Computed values

[r²SCAN] NbMn3 (space group R-3m): formation energy = 0.08 eV per atom
[r²SCAN] YIr4B4 (space group P42/n): ρ = 13.07 g/cc, decomposition energy (negative if stable) = -16 meV per atom, cohesive energy of the solid = 7.00 eV per atom, density of states at the Fermi level = 0.24 per eV per atom
[r²SCAN] tetragonal lanthanum carbide, (101) facet, top layer half a plane of La, then C: surface relaxation Δz of the outer La atoms (relative to the slab center, outward positive) = -0.34 Å
[PET-OMAD-S (machine-learned potential)] tetragonal W2Rh9Zn (space group P4/mmm): VRH shear modulus G = 144.1 GPa, Young's modulus (Voigt–Reuss–Hill average) = 365.6 GPa, C11 = 416.7 GPa, C12 = 188.9 GPa, C13 = 194.3 GPa, C33 = 386.2 GPa